Calculated properties

When Mg<sub>3</sub>TeSe<sub>2</sub> [Cc, monoclinic] is calculated with r2SCAN+rVV10 and r2SCAN (remark: signs depend on the cell's orientation), the piezoelectric stress coefficient e<sub>11</sub> is 0.17 C/m2, the piezoelectric stress coefficient e<sub>12</sub> is -0.17 C/m2, the piezoelectric stress coefficient e<sub>13</sub> is -0.01 C/m2, the piezoelectric stress coefficient e<sub>15</sub> is 0.12 C/m2, the piezoelectric stress coefficient e<sub>24</sub> is 0.13 C/m2 and the piezoelectric stress coefficient e<sub>26</sub> is -0.18 C/m2.
We ran r²SCAN on AgGeBO4 [I-4] (remark: signs depend on the cell's orientation) and found that its piezoelectric stress coefficient e<sub>14</sub> is 0.02 C/m2, its piezoelectric stress coefficient e<sub>15</sub> is -0.15 C/m2, its piezoelectric stress coefficient e<sub>31</sub> is 0.20 C/m2 and its piezoelectric stress coefficient e<sub>36</sub> is -0.47 C/m2.
We ran r2SCAN+rVV10 and r2SCAN on Tl<sub>3</sub>SbS<sub>3</sub> [R3m, rhombohedral] (remark: signs depend on the cell's orientation) and found that its piezoelectric stress coefficient e<sub>15</sub> is 0.18 C/m2, its piezoelectric stress coefficient e<sub>22</sub> is -0.04 C/m2, its piezoelectric stress coefficient e<sub>31</sub> is 0.17 C/m2 and its piezoelectric stress coefficient e<sub>33</sub> is 0.27 C/m2.
When wurtz-stannite Cu<sub>2</sub>CdSiS<sub>4</sub> is calculated with r²SCAN (remark: signs depend on the cell's orientation), the piezoelectric stress coefficient e<sub>15</sub> is -0.17 C/m2, the piezoelectric stress coefficient e<sub>24</sub> is -0.12 C/m2, the piezoelectric stress coefficient e<sub>31</sub> is -0.19 C/m2, the piezoelectric stress coefficient e<sub>32</sub> is -0.22 C/m2 and the piezoelectric stress coefficient e<sub>33</sub> is 0.36 C/m2.
When Ga3AlSb4 [P-43m] is calculated with r2SCAN+rVV10 and r2SCAN (remark: signs depend on the cell's orientation), the piezoelectric stress coefficient e<sub>14</sub> is -0.18 C/m2.
When CaZr(AsO4)2 [I-4m2] is calculated with r²SCAN (remark: signs depend on the cell's orientation), the piezoelectric stress coefficient e<sub>15</sub> is 0.46 C/m2 and the piezoelectric stress coefficient e<sub>31</sub> is 0.18 C/m2.
When Ca2Si5N8 [Cc] is calculated with r²SCAN (remark: signs depend on the cell's orientation), the piezoelectric stress coefficient e<sub>11</sub> is -0.03 C/m2, the piezoelectric stress coefficient e<sub>12</sub> is -0.06 C/m2, the piezoelectric stress coefficient e<sub>13</sub> is -0.06 C/m2, the piezoelectric stress coefficient e<sub>15</sub> is -0.05 C/m2, the piezoelectric stress coefficient e<sub>24</sub> is 0.00 C/m2 and the piezoelectric stress coefficient e<sub>26</sub> is 0.08 C/m2.
We ran r2SCAN+rVV10 and r2SCAN on ordered Cd<sub>0.75</sub>Zn<sub>0.25</sub>Te [I-42m, tetragonal] (remark: signs depend on the cell's orientation) and found that its piezoelectric stress coefficient e<sub>14</sub> is -0.07 C/m2 and its piezoelectric stress coefficient e<sub>36</sub> is -0.06 C/m2.
When MgHfV<sub>2</sub>O<sub>6</sub> [P1, triclinic] is calculated with r2SCAN+U and HSE06 (remark: signs depend on the cell's orientation), the piezoelectric stress coefficient e<sub>11</sub> is -0.15 C/m2, the piezoelectric stress coefficient e<sub>12</sub> is 0.04 C/m2, the piezoelectric stress coefficient e<sub>13</sub> is 0.12 C/m2, the piezoelectric stress coefficient e<sub>14</sub> is 0.42 C/m2, the piezoelectric stress coefficient e<sub>15</sub> is 0.25 C/m2 and the piezoelectric stress coefficient e<sub>16</sub> is 0.23 C/m2.
When CuZnW2O8 [P1] is calculated with r2SCAN and HSE06 (remark: signs depend on the cell's orientation), the piezoelectric stress coefficient e<sub>11</sub> is -0.47 C/m2, the piezoelectric stress coefficient e<sub>12</sub> is -0.10 C/m2, the piezoelectric stress coefficient e<sub>13</sub> is -0.45 C/m2, the piezoelectric stress coefficient e<sub>14</sub> is -0.54 C/m2, the piezoelectric stress coefficient e<sub>15</sub> is -0.38 C/m2 and the piezoelectric stress coefficient e<sub>16</sub> is -0.05 C/m2.
We ran r2SCAN+rVV10 and r2SCAN on CaLa<sub>2</sub>Se<sub>4</sub> [I-42d, tetragonal] (remark: signs depend on the cell's orientation) and found that its piezoelectric stress coefficient e<sub>14</sub> is -0.29 C/m2 and its piezoelectric stress coefficient e<sub>36</sub> is -0.33 C/m2.
We ran r2SCAN+rVV10 and r2SCAN on ordered In<sub>0.5</sub>Al<sub>0.5</sub>As [R3m, rhombohedral] (remark: signs depend on the cell's orientation) and found that its piezoelectric stress coefficient e<sub>15</sub> is 0.04 C/m2, its piezoelectric stress coefficient e<sub>22</sub> is 0.04 C/m2, its piezoelectric stress coefficient e<sub>31</sub> is 0.01 C/m2 and its piezoelectric stress coefficient e<sub>33</sub> is -0.01 C/m2.
When Mg<sub>2</sub>TaN<sub>3</sub> [Cmc2<sub>1</sub>, orthorhombic] is calculated with r²SCAN (remark: signs depend on the cell's orientation), the piezoelectric stress coefficient e<sub>15</sub> is -0.17 C/m2, the piezoelectric stress coefficient e<sub>24</sub> is -0.21 C/m2, the piezoelectric stress coefficient e<sub>31</sub> is -0.38 C/m2, the piezoelectric stress coefficient e<sub>32</sub> is -0.53 C/m2 and the piezoelectric stress coefficient e<sub>33</sub> is 1.56 C/m2.
We ran r2SCAN+rVV10 and r2SCAN on ZnInAlTe<sub>2</sub>Se<sub>2</sub> [P1, triclinic] (remark: signs depend on the cell's orientation) and found that its piezoelectric stress coefficient e<sub>21</sub> is 0.01 C/m2, its piezoelectric stress coefficient e<sub>22</sub> is 0.03 C/m2, its piezoelectric stress coefficient e<sub>23</sub> is 0.02 C/m2, its piezoelectric stress coefficient e<sub>24</sub> is -0.02 C/m2, its piezoelectric stress coefficient e<sub>25</sub> is -0.12 C/m2 and its piezoelectric stress coefficient e<sub>26</sub> is 0.02 C/m2.
When AgPdF<sub>6</sub> [Cc, monoclinic] is calculated with r2SCAN and HSE06 (remark: signs depend on the cell's orientation), the piezoelectric stress coefficient e<sub>11</sub> is -0.25 C/m2, the piezoelectric stress coefficient e<sub>12</sub> is -0.20 C/m2, the piezoelectric stress coefficient e<sub>13</sub> is -0.25 C/m2, the piezoelectric stress coefficient e<sub>15</sub> is -0.12 C/m2, the piezoelectric stress coefficient e<sub>24</sub> is -0.19 C/m2 and the piezoelectric stress coefficient e<sub>26</sub> is 0.41 C/m2.
When HP-bismuth oxide is calculated with r²SCAN (remark: signs depend on the cell's orientation), the piezoelectric stress coefficient e<sub>11</sub> is 0.52 C/m2, the piezoelectric stress coefficient e<sub>15</sub> is -0.95 C/m2, the piezoelectric stress coefficient e<sub>31</sub> is -0.82 C/m2 and the piezoelectric stress coefficient e<sub>33</sub> is 1.44 C/m2.
When zinc cyanamide (ZnCN<sub>2</sub>) [I-42d, tetragonal] is calculated with r²SCAN (remark: signs depend on the cell's orientation), the piezoelectric stress coefficient e<sub>14</sub> is -0.14 C/m2 and the piezoelectric stress coefficient e<sub>36</sub> is -0.33 C/m2.
When ordered CuInTe<sub>1.5</sub>S<sub>0.5</sub> [C2, monoclinic] is calculated with r2SCAN+rVV10 and r2SCAN (remark: signs depend on the cell's orientation), the piezoelectric stress coefficient e<sub>14</sub> is 0.03 C/m2, the piezoelectric stress coefficient e<sub>16</sub> is -0.04 C/m2, the piezoelectric stress coefficient e<sub>21</sub> is 0.06 C/m2, the piezoelectric stress coefficient e<sub>22</sub> is 0.06 C/m2, the piezoelectric stress coefficient e<sub>23</sub> is 0.09 C/m2 and the piezoelectric stress coefficient e<sub>25</sub> is 0.00 C/m2.
When BaMn<sub>2</sub>O(PO<sub>4</sub>)<sub>2</sub> [C2, monoclinic] is calculated with r2SCAN+U and HSE06 (remark: signs depend on the cell's orientation), the piezoelectric stress coefficient e<sub>34</sub> is -0.08 C/m2 and the piezoelectric stress coefficient e<sub>36</sub> is 0.16 C/m2.
When InAlVF<sub>6</sub> [P312, trigonal] is calculated with r2SCAN+U and HSE06 (remark: signs depend on the cell's orientation), the piezoelectric stress coefficient e<sub>14</sub> is -0.02 C/m2 and the piezoelectric stress coefficient e<sub>22</sub> is -0.12 C/m2.
When CuHg2AlTe4 [Pmn21] is calculated with r2SCAN+rVV10 and r2SCAN (remark: signs depend on the cell's orientation), the piezoelectric stress coefficient e<sub>15</sub> is 0.09 C/m2, the piezoelectric stress coefficient e<sub>24</sub> is 0.07 C/m2, the piezoelectric stress coefficient e<sub>31</sub> is 0.15 C/m2, the piezoelectric stress coefficient e<sub>32</sub> is 0.15 C/m2 and the piezoelectric stress coefficient e<sub>33</sub> is -0.09 C/m2.
When iron thiogallate (FeGa<sub>2</sub>S<sub>4</sub>) [I-42m, tetragonal] is calculated with r2SCAN and HSE06 (remark: signs depend on the cell's orientation), the piezoelectric stress coefficient e<sub>14</sub> is -0.06 C/m2 and the piezoelectric stress coefficient e<sub>36</sub> is 0.07 C/m2.
We ran r²SCAN on Ho<sub>3</sub>GaS<sub>6</sub> [Cmc2<sub>1</sub>, orthorhombic] (remark: signs depend on the cell's orientation) and found that its piezoelectric stress coefficient e<sub>15</sub> is 0.07 C/m2, its piezoelectric stress coefficient e<sub>24</sub> is -0.02 C/m2, its piezoelectric stress coefficient e<sub>31</sub> is -0.09 C/m2, its piezoelectric stress coefficient e<sub>32</sub> is -0.19 C/m2 and its piezoelectric stress coefficient e<sub>33</sub> is 0.13 C/m2.
We ran r2SCAN+U and HSE06 on Zn<sub>2</sub>V<sub>3</sub>O<sub>8</sub> [P1, triclinic] (remark: signs depend on the cell's orientation) and found that its piezoelectric stress coefficient e<sub>21</sub> is -0.01 C/m2, its piezoelectric stress coefficient e<sub>22</sub> is -0.03 C/m2, its piezoelectric stress coefficient e<sub>23</sub> is -0.02 C/m2, its piezoelectric stress coefficient e<sub>24</sub> is -0.02 C/m2, its piezoelectric stress coefficient e<sub>25</sub> is -0.10 C/m2 and its piezoelectric stress coefficient e<sub>26</sub> is -0.05 C/m2.